Calculated properties

[time-dependent r²SCAN] Sc2CoP in Amm2: TDDFT principal electron energy-loss peak position = 17.7 eV
[DFT-r2SCAN] intermetallic SrAuZn2Al in I4mm: mean imaginary part of the interband dielectric function from 800 to 2500 nm = 36
[r²SCAN+rVV10] Pa-3 CuS2(100) on Cmc21 SrBi2Ta2O9(100): shortest interatomic distance across the interface = 2.19 Å
[DFT-PBEsol] intermetallic VCu3 in P6_3/mmc (remark: not the ground state): formation energy = 0.2 eV/atom
[B1WC] Cl12 Re1 Te2 in P-1, uniaxial [001] strain of +2.4%, laterally clamped: magnetic moment per atom = 0.2 μB/atom
[r²SCAN with HSE06 band edges] Li2SrGeS4 in I-42m, Sr vacancy, in the growth that favours it most (remark: further charges may be stable): charge-state 0 formation energy (E_F at the VB maximum) = 2.74 eV, charge-state -1 formation energy (E_F at the VB maximum) = 3.16 eV, charge-state -2 formation energy (E_F at the VB maximum) = 4.06 eV
[DFT-r2SCAN] intermetallic Rh5Zn in C2/m: CIELAB lightness L* = 89, redness (a*) = 1, CIE b* = 5, C*_ab = 5
[DFT-r2SCAN] NbMn2Pt3 in P4/mmm: formation energy = -0.7 eV/atom